Computed values

r²SCAN gives Al18Ni9Mn8W (C2/m) a unit cell volume (Z = 2) of 924.5 Å³. r²SCAN gives Ir2MoTi3 (Cmmm) a cell volume V (12 atoms) of 179.5 Å³. r2SCAN+rVV10 gives TaBSe (R-3m) a unit cell volume (hexagonal axes) of 271.1 Å³ and a number of formula units Z of 6. SevenNet-l3i5 (machine-learned potential) predicts that ScPt6Ag (P4/mmm) has a conventional cell volume of 129.4 Å³, a number of formula units Z of 1 and a volume per atom of 16.17 Å³. PBE+D3(BJ) gives VAsH (P3m1) a cell volume V (Z = 3) of 113.1 Å³ and a volume per atom of 12.57 Å³. r2SCAN+U predicts that CoBa2O3 (C2/m) has a unit-cell volume (Z = 4) of 423.4 Å³ and a volume per atom of 17.64 Å³. GGA-PBE gives cubic silicon diphosphide a unit cell volume of 189.5 Å³ and a number of atoms in the cell of 12. HISS+SOC predicts that Hf2PdNi3Al2 (P-4m2) has a unit cell volume (8 atoms) of 115.3 Å³. r2SCAN+rVV10 gives Cs3Bi (Fm-3m) a unit cell volume of 785.8 Å³ and a number of atoms in the cell of 16. r²SCAN predicts that MgYLaO4 (P-3m1) has a unit-cell volume (14 atoms) of 197.3 Å³ and a volume per atom of 14.09 Å³. r2SCAN0 gives RbBO2 (rubidium metaborate) (R-3c) a unit cell volume (hexagonal axes, Z = 18) of 1148 Å³ and a volume per atom of 15.95 Å³. HSE predicts that CdPb3Se4 (I4/mmm) has a unit cell volume (Z = 2) of 445.4 Å³. r²SCAN predicts that GaZnON (P1) has a unit cell volume (Z = 8) of 374.7 Å³ and a volume per atom of 11.71 Å³. r²SCAN gives NbNF2 (Pmc21) a unit-cell volume of 128.1 Å³ and a number of atoms in the cell of 8. GGA-PBEsol gives Al6AsP5 (Cm) a volume of the unit cell (24 atoms) of 500.4 Å³. OFR2 predicts that Ta8Si3Ge (P422) has a volume of the conventional unit cell (12 atoms) of 192.4 Å³.